Th2Ga (space group I4/mcm, #140) by r2SCAN meta-GGA => free-carrier plasma energy without interband screening 4.07 eV, minimum unscreened plasma energy over polarizations 3.80 eV, energy of the lowest plasmon mode 13.76 eV, quasi-static Q_LSPR (−ε1/ε2) at 633 nm 0.54, opaque-surface solar absorptance α_sol 27 %, visible light transmission (VLT) through a 10 nm film 15 %
Y2Ir3ZnSi4 (space group P-4m2, #115) by r2SCAN meta-GGA => free-carrier plasma energy without interband screening 4.31 eV, minimum unscreened plasma energy over polarizations 2.73 eV, energy of the lowest plasmon mode 18.59 eV, quasi-static Q_LSPR (−ε1/ε2) at 633 nm 0.45, opaque-surface solar absorptance α_sol 40 %, visible light transmission (VLT) through a 10 nm film 36 %
Pt3Bi2S2 (space group C2/m) by r2SCAN meta-GGA => free-carrier plasma energy without interband screening 3.23 eV, minimum unscreened plasma energy over polarizations 2.47 eV, energy of the lowest plasmon mode 13.82 eV, opaque-surface solar absorptance α_sol 49 %, visible light transmission (VLT) through a 10 nm film 28 %, energy width ΔE of the hyperbolic window 0.00 eV
La6In2ON (space group Fm-3m, #225) by r²SCAN+rVV10 => free-carrier plasma energy without interband screening 3.15 eV, energy of the lowest plasmon mode 9.01 eV, quasi-static Q_LSPR (−ε1/ε2) at 633 nm 0.38, opaque-surface solar absorptance α_sol 44 %, visible light transmission (VLT) through a 10 nm film 30 %, mean imaginary part of the interband dielectric function from 800 to 2500 nm 25
BaSr4Al9 (space group R-3m) by r2SCAN meta-GGA => free-carrier plasma energy without interband screening 3.05 eV, minimum unscreened plasma energy over polarizations 1.65 eV, energy of the lowest plasmon mode 11.63 eV, opaque-surface solar absorptance α_sol 41 %, visible light transmission (VLT) through a 10 nm film 21 %, energy width ΔE of the hyperbolic window 0.00 eV
Sc2ZnIn (space group P4/mmm, #123) by r2SCAN meta-GGA => free-carrier plasma energy without interband screening 3.54 eV, minimum unscreened plasma energy over polarizations 3.47 eV, energy of the lowest plasmon mode 12.86 eV, quasi-static Q_LSPR (−ε1/ε2) at 633 nm 0.00, opaque-surface solar absorptance α_sol 47 %, visible light transmission (VLT) through a 10 nm film 24 %
SnBi3Sb4 (space group Amm2) by r²SCAN+rVV10 => free-carrier plasma energy without interband screening 4.92 eV, minimum unscreened plasma energy over polarizations 2.34 eV, energy of the lowest plasmon mode 5.07 eV, quasi-static Q_LSPR (−ε1/ε2) at 633 nm 0.54, opaque-surface solar absorptance α_sol 24 %, visible light transmission (VLT) through a 10 nm film 10 %
U4Tc7Si6 (space group Im-3m, #229) by r2SCAN meta-GGA => free-carrier plasma energy without interband screening 2.32 eV, energy of the lowest plasmon mode 18.65 eV, opaque-surface solar absorptance α_sol 41 %, visible light transmission (VLT) through a 10 nm film 13 %, mean imaginary part of the interband dielectric function from 800 to 2500 nm 40